Computed values

triclinic GdSn$_2$TaV$_8$O$_{28}$ (P$\bar{1}$, #2) by r²SCANh => cell volume 1329 Å³, number of atoms in the cell 80
trigonal NbVSi$_3$C$_5$ (P3m1, #156) by DFT-PBEsol => unit cell volume (Z = 1) 111.9 Å³, volume per atom 11.19 Å³
rhombohedral PbZn$_4$S$_5$ (R3m, #160) by SevenNet-0 (machine-learned potential) => unit-cell volume (hexagonal axes, 30 atoms) 673.2 Å³
orthorhombic Rb$_4$K$_3$Au$_3$O$_2$ (Immm, #71) by DFT-r2SCAN => conventional cell volume 795.8 Å³, number of atoms in the cell 24
tetragonal Sr$_6$PbSnO$_2$ (P4/mmm, #123) by SevenNet-0+D3(BJ) (machine-learned potential) => conventional cell volume (10 atoms) 271.0 Å³
trigonal NbTiMoS$_6$ (P3m1, #156) by rVV10 => volume of the conventional unit cell (Z = 1) 173.5 Å³
ZnInAsS (R3m) by SevenNet-0 (machine-learned potential) => unit cell volume (hexagonal axes, 12 atoms) 304.8 Å³
orthorhombic RhCu$_2$In (Cmmm, #65) by DFT-PBEsol => unit cell volume 111.7 Å³, number of formula units Z 2
hexagonal TaB$_2$ by DFT (LDA) => cell volume 26.74 Å³, number of atoms in the cell 3
orthorhombic Ga$_3$PAsSb (Imm2, #44) by DFT-PBE => conventional cell volume 296.1 Å³, number of atoms in the cell 12
Lu2NBi (P4/nmm) by DFT-PBEsol => cell volume (Z = 2) 169.4 Å³
trigonal AuCuCoSn (P3m1, #156) by DFT-r2SCAN => unit cell volume 67.94 Å³, number of formula units Z 1